Computed values

## GaZn3Pt4Y2 (P-4m2)
r²SCAN results
shear modulus: 25.2 GPa
Young's modulus: 71.2 GPa
Poisson ratio: 0.41
density: 11.2 g/cm³
hydrostatic bulk modulus: 133 GPa
universal anisotropy index: 1.0

## TiP-type HfAs
r²SCAN results
shear modulus: 72 GPa
Young's modulus: 184 GPa

## CuGaVO5 (Pnma)
r2SCAN+U results
shear modulus: 45 GPa
Young's modulus: 120 GPa

## Ag9In2Sn (P4/mmm)
r²SCAN results
shear modulus: 23.3 GPa
Young's modulus: 64.3 GPa
Poisson ratio: 0.38
density: 9.86 g/cm³
hydrostatic bulk modulus: 90.6 GPa
universal anisotropy index: 1.7

## HfCrN2 (I4_1/amd)
r²SCAN results
shear modulus: 159 GPa
Young's modulus: 390 GPa
Poisson ratio: 0.23
density: 10.2 g/cm³
hydrostatic bulk modulus: 237 GPa
universal anisotropy index: 0.15

## VRuPd (Cmc21)
r²SCAN results
shear modulus: 82.2 GPa
Young's modulus: 220 GPa
Poisson ratio: 0.34
density: 10.3 g/cm³
hydrostatic bulk modulus: 230 GPa
universal anisotropy index: 0.11

## AgSn2Te4 (R-3m)
r2SCAN+rVV10 results
shear modulus: 17.3 GPa
Young's modulus: 44.8 GPa
Poisson ratio: 0.30
density: 6.88 g/cm³
hydrostatic bulk modulus: 33.5 GPa
universal anisotropy index: 1.1

## scandium orthoarsenate (Cmcm)
r²SCAN results
shear modulus: 52.4 GPa
Young's modulus: 131 GPa
Poisson ratio: 0.25
density: 3.99 g/cm³
hydrostatic bulk modulus: 79.7 GPa
universal anisotropy index: 0.92

## Na2LiAlH6 (Fm-3m)
r²SCAN results
shear modulus: 31.3 GPa
Young's modulus: 73.2 GPa
Poisson ratio: 0.17
density: 1.47 g/cm³
hydrostatic bulk modulus: 37.0 GPa
universal anisotropy index: 0.15
lab value: density = 1.405 g/cm³

## Cr5Sr5O14 (R-3m)
r2SCAN+U results
shear modulus: 68 GPa

## SrRhPd2B (P4/mmm)
r²SCAN results
shear modulus: 40.7 GPa
Young's modulus: 111 GPa
Poisson ratio: 0.36
density: 8.62 g/cm³
hydrostatic bulk modulus: 132 GPa
universal anisotropy index: 4.0

## ZnPdCoZr2 (P2_1/m)
r²SCAN results
shear modulus: 34.6 GPa
Young's modulus: 95.1 GPa
Poisson ratio: 0.38
density: 8.10 g/cm³
hydrostatic bulk modulus: 127 GPa